First-principles data

1. W-Ni-Al compound WNi4Al [F-43m]: r2SCAN (remark: doubtful; without LO-TO splitting) highest-frequency Γ mode without LO–TO splitting 448 cm⁻¹
2. Nb4NiSi (niobium nickel silicide) [P4/mcc]: r2SCAN absorption cross section per particle volume (C_abs/V) for a small sphere immersed in water, 400 to 700 nm 11 μm²/μm³, absorption cross section per particle volume (C_abs/V) for a small sphere immersed in water, 700 to 1350 nm 3.4 μm²/μm³
3. SrIrSi (strontium iridium silicide) [P4/nmm]: MACE-MPA-0 (machine-learned potential) (remark: doubtful: it relaxed to a cell whose proportions differ from the given one's by over 8%) frequency of the lowest Γ-point optical mode (negative values denote imaginary frequencies) 90.71 cm⁻¹
4. Sc2PtSe (scandium platinum selenide) [Cmcm]: r2SCAN average atomic basin volume of scandium from Bader analysis 10.9 Å3, average atomic basin volume of platinum from Bader analysis 28.5 Å3, average atomic basin volume of selenium from Bader analysis 28.7 Å3
5. CuS2C2O6F6 [P-1], uniaxial strain ε = -1% along [010]: r2SCAN+D3(BJ) total magnetic moment per atom 0.06 Bohr magnetons per atom
6. MnTaNb2S6 (manganese tantalum niobium sulfide) [Cmc21]: r2SCAN+rVV10 ρ_calc 5.24 g/cm3, formation energy with respect to competing phases 80 meV/atom, cohesive energy 5.63 eV atom⁻¹, electronic density of states at the Fermi level N(EF) 0.35 per eV per atom
7. LiClF [P-1]: r2SCAN+rVV10 shifted to the HSE06 gap static refractive index n(0) 1.59, high-frequency dielectric constant 2.52, n(589 nm) 1.61, zero-frequency electronic birefringence Δn(0) 0.399, birefringence (λ = 589 nm) 0.434, V-number 37
8. Sc-Co-Ni-Pd compound Sc4CoNi2Pd [R-3m]: r2SCAN ħω_p 2.73 eV, rms electron group velocity at EF 3.10 ×10⁵ m/s, λ × ρ0 22.5 ×10⁻¹⁶ Ω m², lowest free-carrier plasma energy 1.92 eV, maximum Drude plasma frequency 3.05 eV, best-axis ρλ 18.7 ×10⁻¹⁶ Ω m²
9. B8 magnesium telluride, -3% equibiaxial strain in (11-20): r2SCAN frequency of the lowest Γ-point optical mode (negative values denote imaginary frequencies) 99.76 cm⁻¹, one-third of the trace of the high-frequency dielectric tensor 7.645, polarization-averaged long-wavelength refractive index 2.765
10. CuAg [Pmmn]: LDA frequency of the lowest Γ-point optical mode (negative values denote imaginary frequencies) 77.70 cm⁻¹
11. Sr2ThLi2Te5 [C2/m]: r2SCAN static relative permittivity 15.1
12. La2Co2SnC (lanthanum cobalt tin carbide) [Immm]: r2SCAN Vzz(La) 10.2 ×10²¹ V/m², La quadrupolar asymmetry parameter ηQ 0.33, magnitude of the La quadrupole coupling constant 50.7 MHz, La NQR frequency ν_NQR (highest line) 10.7 MHz, Vzz(Co) 1.56 ×10²¹ V/m², Co quadrupolar asymmetry parameter ηQ 0.91
13. TaPd2 [Immm]: r2SCAN average vacancy-set energy 2.08 eV
14. Cu(100) deposited on Sr2Si(100), coincidence cell 3: r2SCAN+rVV10 (remark: this method failed a lab check: work of separation) ideal work of separation (W_sep) 1.30 J/m^2
15. ZnPtCrO3 (zinc platinum chromium oxide) [R3m]: r2SCAN+U (remark: the magnetic order is undecided) total magnetic moment per atom 0.25 Bohr magnetons per atom
16. Pb2IF3 [Cmcm]: r2SCAN effective hole mass parallel to a 0.51 mₑ, effective hole mass along the crystallographic c axis 3.7 mₑ, hole effective mass along b 42 mₑ
17. Au-Cu-Pd-Sn compound AuCuPdSn [Ama2]: TM (remark: doubtful: it includes the strain energy of another functional's geometry) formation energy per atom -0.26 eV atom⁻¹
18. high-temperature hexagonal barium monoaluminate, oxygen-site vacancy, 2c site (1/3, 2/3, 0.25), most favorable growth conditions for the defect: r2SCAN with HSE06 band edges (remark: further charges may be stable; The perfect crystal gains by a distortion that a defect or a carrier set off in another calculation, so it is probably unstable at 0 K, and these numbers are for the undistorted form) formation energy (EF = Eg/2) 0.41 eV
19. Mg-Zr-Ag-In compound MgZrAgIn [Pmmm]: r2SCAN wavelength of the dip in R(λ) 450 nm, reflectance at the dip minimum 37 %
20. rhombohedral LAO, complex formed by a substitutional nitrogen impurity at the oxygen site and a substitutional calcium impurity at the lanthanum site: r2SCAN lowest energy found relative to the nearest-neighbour configuration for defects 4.56 Å apart in charge state -2 -0.08 eV, lowest energy found relative to the nearest-neighbour configuration for defects 4.64 Å apart in charge state -2 -0.08 eV, lowest energy found relative to the nearest-neighbour configuration for defects 4.65 Å apart in charge state -2 -0.09 eV, lowest energy found relative to the nearest-neighbour configuration for defects 4.74 Å apart in charge state -2 -0.09 eV
21. MgSO4 [Pnma]: r2SCAN+U, scaled to measurement r²SCAN+U emission energy Eem of Mn²⁺ 1.80 eV
22. sodium indate [R3m]: RPA@r2SCAN formation energy per atom -1.86 eV atom⁻¹
23. RbErP2O7 [P21/c]: r2SCAN average atomic basin volume of rubidium from Bader analysis 27.6 Å3, average atomic basin volume of erbium from Bader analysis 12.8 Å3, average atomic basin volume of phosphorus from Bader analysis 2.8 Å3, average atomic basin volume of oxygen from Bader analysis 17.4 Å3
24. C13H22O3 [P21]: r2SCAN+rVV10 splitting of the top two valence bands 0.00 eV